{"formula": "NaNb2PS10", "sg": "#15", "xc": "r2SCAN+rVV10", "layer thickness z_max − z_min from atomic coordinates [Å]": 10.62, "center-to-center distance between adjacent layers in the bulk [Å]": 12.41, "d_min (interlayer, atom to atom) [Å]": 3.22}
{"formula": "TiTe5", "sg": "#8", "xc": "r2SCAN+rVV10", "layer thickness z_max − z_min from atomic coordinates [Å]": 3.86, "center-to-center distance between adjacent layers in the bulk [Å]": 6.91, "d_min (interlayer, atom to atom) [Å]": 3.98}